{"compound": "monoclinic HgCuSCl", "space_group": "P2/m", "method": "DFT (r2SCAN)", "net moment per formula unit [μB]": 0.00}
{"compound": "triclinic Bi₄Zn₃NiSc", "space_group": "P1", "method": "r²SCAN+rVV10", "net moment per formula unit [μB]": 0.00}
{"compound": "tetragonal PbW₆Ta₁₃", "space_group": "P4/mmm", "method": "r²SCAN+rVV10", "net moment per formula unit [μB]": 0.00}
{"compound": "monoclinic digallium pentatelluride", "space_group": "C2/m", "method": "r²SCAN+rVV10", "net moment per formula unit [μB]": 0.00}